Calculated properties

* RbNiCl3 (P63/mmc): GGA-PBE unit-cell volume (10 atoms) 261.8 Å³, volume per atom 26.18 Å³
* Ir-Pt-Ni compound IrPt5Ni3 (P31m, #157): GGA-PBEsol unit-cell volume (Z = 1) 122.3 Å³
* Ga5PAs3Sb (R3m, #160): GGA-PBEsol unit-cell volume (hexagonal axes) 698.0 Å³, number of formula units Z 3, volume per atom 23.27 Å³
* BaCdPF (P4/nmm): GGA-PBEsol unit-cell volume 173.9 Å³, number of formula units Z 2
* Sb2Se2S (R-3m): r2SCAN+rVV10 unit-cell volume (hexagonal axes) 392.6 Å³, number of formula units Z 3
* Mn5Co (Amm2): SevenNet-0 (machine-learned potential) unit-cell volume 130.5 Å³, number of atoms in the cell 12, volume per atom 10.88 Å³
* TiSi2-type titanium digermanide: r²SCAN unit-cell volume (Z = 8) 379.9 Å³, volume per atom 15.83 Å³
* Hf-Co-Rh compound Hf2CoRh (P4/mmm, #123): PET-OMat-S (machine-learned potential) unit-cell volume 66.16 Å³, number of atoms in the cell 4
* Pt-Cu-Ag-Ga compound Pt4CuAgGa2 (Cmmm, #65): r²SCAN unit-cell volume (Z = 2) 235.0 Å³
* titanium nickel silicide Ti2NiSi3 (C222, #21): GGA-PBE unit-cell volume (24 atoms) 334.1 Å³
* calcium magnesium hydride CaMg3H8 (Immm, #71): PET-OMat-S (machine-learned potential) unit-cell volume 276.1 Å³, number of formula units Z 2
* Ba-Sc-In compound BaScIn2 (P4/mmm, #123): GGA-PBEsol unit-cell volume (Z = 1) 111.9 Å³